Within r2SCAN+rVV10, trigonal ordered Sr0.5Ca0.5AgBi [P-3m1] is found to have an absorption cross section per unit volume of a small sphere in water from 400 to 700 nm of 11 μm²/μm³ and an absorption cross section per unit volume of a small sphere in water from 700 to 1350 nm of 1.8 μm²/μm³.
IrPt3 [P4/mmm] was studied in LDA, where its cell volume per atom equals 14.5 Å3/atom.
Within r2SCAN+rVV10, monoclinic C15H13NO [Cc] is found to have a conduction-band density-of-states effective mass of 4.2 m₀, an effective density of states for electrons at T = 300 K of 2.2e+20 cm^-3, an energy offset of the second conduction band from the first of 0.00 eV, a hole effective mass m_h* of 3.6 m₀, a density of states effective mass of holes of 5.4 m₀ and a N_v at 300 K of 3.1e+20 cm^-3.
monoclinic TaSr2TlO6 [P2_1/c] was studied in r2SCAN, where its conduction-band density-of-states effective mass equals 0.50 m₀, its effective density of states for electrons at T = 300 K equals 9e+18 cm^-3, its energy offset of the second conduction band from the first equals 0.00 eV, its hole effective mass m_h* equals 2.0 m₀, its density of states effective mass of holes equals 4.1 m₀ and its N_v at 300 K equals 2.1e+20 cm^-3.